Computed values

SnThK<sub>2</sub>Se<sub>2</sub>S<sub>2</sub> (space group #10); DFT-r2SCAN; unit cell volume 239.3 Å³; number of atoms in the cell 8; volume per atom 29.91 Å³
RhNb<sub>5</sub> (space group #10); MACE-MPA-0 (machine-learned potential); volume of the unit cell (6 atoms) 104.5 Å³
Rb2AgBiCl6 (space group Fm-3m); DFT-r2SCAN; cell volume (Z = 4) 1236 Å³
HfZn2Al (space group P4/mmm); PET-OMat-S (machine-learned potential); conventional cell volume 66.07 Å³; number of atoms in the cell 4
Ga<sub>2</sub>Cd<sub>2</sub>TlKRb<sub>4</sub>Se<sub>8</sub> (space group #1); DFT-HSE06; cell volume (36 atoms) 1187 Å³; volume per atom 32.97 Å³
MoWCa<sub>2</sub>O<sub>8</sub> (space group #82); DFT-r2SCAN; cell volume V 311.3 Å³; number of atoms in the cell 24
ThHf2O6 (space group P21/c); DFT-HSE06; conventional cell volume (18 atoms) 228.8 Å³
FeTe (space group P63/mmc); MACE-MPA-0 (machine-learned potential) (remark: not the ground state; doubtful: it relaxed to a cell whose proportions differ from the given one's by over 8%); cell volume V 73.98 Å³; number of atoms in the cell 4; volume per atom 18.50 Å³
SnPdSe<sub>3</sub> (space group #12); r2SCAN+rVV10; cell volume V 529.2 Å³; number of formula units Z 4
Nb4VC5 (space group C2/m); MACE-MPA-0 (machine-learned potential); conventional cell volume (20 atoms) 219.8 Å³
TiSnS3Se (space group Pm); rVV10; volume of the unit cell 136.0 Å³; number of formula units Z 1; volume per atom 22.66 Å³
Mo<sub>5</sub>Ti (space group #65); vdW-DF3-opt1; unit cell volume (Z = 2) 184.3 Å³; volume per atom 15.35 Å³
AlMoO<sub>7</sub>P (space group #4); r2SCAN+rVV10; cell volume V 276.8 Å³; number of atoms in the cell 20
CsMnPO4 (space group Pna21); r2SCAN+U; volume of the unit cell 496.7 Å³; number of formula units Z 4
Nb<sub>9</sub>V (space group #123); MACE-MPA-0 (machine-learned potential); unit cell volume (Z = 1) 177.8 Å³
Co<sub>3</sub>Au<sub>4</sub> (space group #139); DFT-PBEsol; unit cell volume 200.7 Å³; number of atoms in the cell 14
GeV<sub>3</sub>O<sub>9</sub> (space group #130); r2SCAN+U; cell volume V (52 atoms) 727.5 Å³
GaIr<sub>4</sub>Ta<sub>3</sub> (space group #47); DFT-r2SCAN; unit cell volume (Z = 1) 123.8 Å³
Al<sub>2</sub>Fe<sub>2</sub>Se<sub>5</sub> (space group #8); r2SCAN+U+rVV10; unit cell volume (18 atoms) 403.9 Å³
Mo<sub>3</sub>IrTe<sub>5</sub> (space group #2); r2SCAN+rVV10; cell volume (54 atoms) 1483 Å³
ordered Hf<sub>0.5</sub>Ti<sub>0.5</sub>N (space group #187); PET-MAD-S 1.6 (machine-learned potential); unit cell volume 42.06 Å³; number of atoms in the cell 4
Sn<sub>3</sub>Fe<sub>4</sub> (space group #139); DFT-HSE06; conventional cell volume (14 atoms) 252.9 Å³
cubic Laves phase lanthanum dialuminide (space group #227); DFT-PBEsol; cell volume V 525.1 Å³; number of formula units Z 8
InSe (indium monoselenide) (space group #140); DFT (LDA); volume of the conventional unit cell (16 atoms) 411.6 Å³